Simulation summary

Crystal & Symmetry & Functional & Result \\
\hline
CoMnGaCrN$_4$ & P3m1, no. 156 & r²SCAN & net moment per formula unit 0.00 μB \\
RbAlSiTe$_4$ & I222, no. 23 & r²SCAN+rVV10 & magnetic moment per formula unit 0.00 μB \\
Rb$_2$Zn$_5$As$_4$ & Cmcm, no. 63 & r²SCAN+rVV10 & magnetic moment per formula unit 0.00 μB \\
LiV$_2$Cr$_2$Co$_2$B$_{12}$ & Immm, no. 71 & r²SCAN & total magnetic moment 0.00 μB/formula unit \\